Calculated properties

[DFT (LDA)] InLiS2 [P3m1, trigonal] (remark: doubtful): effective mass of electrons = 0.56 m_e
[DFT (r2SCAN)] As2YbZn2 [P-3m1, trigonal], (10-10) face, top layer a half layer of Yb, then ZnAs: isotropic part of the surface stress tensor (positive for tension) = -0.4 N/m
[DFT (r2SCAN)] Ge3IrLa2 [Pmm2, orthorhombic]: DOS at the Fermi level = 0.50 per eV per atom
[hybrid DFT (HSE06)] FeNi3Rh3 [I4mm, tetragonal] (remark: doubtful: the cell isn't fully relaxed): average volume per atom = 12.8 A^3/atom
[DFT (LDA)] K2Sn2PSb [P3m1]: average volume per atom = 30.8 A^3/atom
[DFT (r2SCAN)] Hf3Pd4Bi2Sb2 [I-42m], 121Sb Mössbauer spectrum: Sb IS vs. InSb = 1.85 mm/s, Sb quadrupole coupling constant = 3.03 mm/s, EFG V_zz (Sb) = -6.92 ×10²¹ V/m², Sb-site field-gradient asymmetry parameter = 0.17
[DFT (r2SCAN)] Ba2In2O5 [P21/c, monoclinic], (100) face: γ_surf = 0.40 J/m^2
[r2SCAN+U] F5MoSr [C2/c, monoclinic]: single-axis rms displacement u_rms (Sr, 298 K) = 0.094 Å, single-axis rms displacement u_rms (Mo, 298 K) = 0.085 Å, single-axis rms displacement u_rms (F, 298 K) = 0.163 Å
[r2SCAN+rVV10] HfO2–TiO2–ZrO2 glass (46 mol% HfO2, 37 mol% TiO2, 17 mol% ZrO2) (remark: a learned potential made the glass): material density = 6.864 g/cm³, elastic modulus = 136.445 GPa, average cation coordination number = 6.220, bond length (mean) = 2.063 Å, formation energy per atom = -3.547 eV/atom
[r2SCAN with HSE06 band edges] O6Pb2TiZr [R3m, rhombohedral], La(Pb) center, 3a site (0, 0, 0.5), most favorable growth conditions for the defect (remark: further charges may be stable): E_f(q = +1, E_F = E_VBM) = -2.06 eV
[DFT (r2SCAN)] C4NiTi6 [Cmcm, orthorhombic]: abs. cross section per particle volume (small sphere in water, 400–700 nm) = 13 μm²/μm³, abs. cross section per particle volume (small sphere in water, 700–1350 nm) = 6.1 μm²/μm³
[r2SCAN+U] F5FeSr [C2/c, monoclinic]: average Sr Bader charge = 1.75 e, average Fe Bader charge = 2.16 e, average F Bader charge = -0.78 e
[DFT (r2SCAN)] Ir2CrGa [I4/mmm]: electron occupation of the 5d subshell per iridium atom = 8.0, centre of gravity of the occupied Ir 5d states with respect to the Fermi energy = -3.21 eV, electron occupation of the 3d subshell per chromium atom = 4.9, centre of gravity of the occupied Cr 3d states with respect to the Fermi energy = -2.36 eV, electron occupation of the 4s subshell per gallium atom = 1.2, centre of gravity of the occupied Ga 4s states with respect to the Fermi energy = -7.69 eV
[DFT (r2SCAN)] α-MnSe: D_calc = 5.58 g/cm³, energy relative to competing phases = 40 meV atom⁻¹, cohesive energy = 3.78 eV/atom [lab value: density = 5.45 g/cm³, cohesive energy = 697.9 kJ/mol, or 3.617 eV per atom (α, 0 K, mass spectrometry)]
[r2SCAN+U] F5GaTi [C2/c, monoclinic] (remark: has imaginary modes; without LO-TO splitting): ω_max(Γ) = 628 cm^-1
[r2SCAN+rVV10] F4H6N2Si [P21/c, monoclinic]: EFG V_zz (Si) = 0.70 ×10²¹ V/m², Si-site field-gradient asymmetry parameter = 0.76, EFG V_zz (N) = -3.32 ×10²¹ V/m², N-site field-gradient asymmetry parameter = 0.09, unsigned quadrupole coupling constant (QCC) of N = 1.64 MHz, highest ν_NQR(N) = 1.27 MHz